Simulation summary

Compound & Space group & Theory & Result \\
\hline
PaMoO5 & C2/c & r2SCAN meta-GGA & unit cell volume (Z = 4) 387.5 Å³; volume per atom 13.84 Å³ \\
rhombohedral Ir$_{3}$Ce & R$\bar{3}$m & SCAN & conventional cell volume (hexagonal axes) 614.9 Å³; number of atoms in the cell 36; volume per atom 17.08 Å³ \\
cubic SnNi$_{2}$Mg & Fm$\bar{3}$m & r2SCAN meta-GGA & cell volume V 228.0 Å³; number of atoms in the cell 16; volume per atom 14.25 Å³ \\
monoclinic LuYSi$_{2}$O$_{7}$ & C2 & SevenNet-l3i5 (machine-learned potential) & unit-cell volume 286.9 Å³; number of atoms in the cell 22 \\
monoclinic Zn$_{3}$Au$_{2}$Y$_{2}$ & C2/m & r2SCAN meta-GGA & unit cell volume (Z = 2) 273.6 Å³ \\
orthorhombic TaW$_{3}$ & Pmm2 & GAM & unit-cell volume 133.4 Å³; number of atoms in the cell 8 \\
tetragonal SnNi$_{2}$La$_{5}$ & I4/mcm & r2SCAN meta-GGA & unit cell volume 909.8 Å³; number of formula units Z 4; volume per atom 28.43 Å³ \\
rock-salt BaS & Fm-3m & DFT (PBEsol) & volume of the unit cell 255.5 Å³; number of formula units Z 4 \\
CaZnAs & C2/m & r2SCAN meta-GGA & unit-cell volume 252.1 Å³; number of atoms in the cell 12 \\
monoclinic Al$_{4}$La$_{3}$Ge$_{2}$ & C2/m & r2SCAN+SOC & conventional cell volume (Z = 2) 437.1 Å³ \\
Co2U5Ge2N8 & I4/mmm & DFT (PBE) & conventional cell volume 460.0 Å³; number of atoms in the cell 34 \\
orthorhombic Ba$_{4}$TeSI$_{2}$ & Cmmm & MACE-MPA-0 (machine-learned potential) & unit cell volume (Z = 2) 644.2 Å³; volume per atom 40.26 Å³ \\